DFT results

Compound	Space group	Functional	Cell volume [Å³]	Number of atoms in the cell
SnSiO4	Pmmm	GGA-PBEsol	121.8	12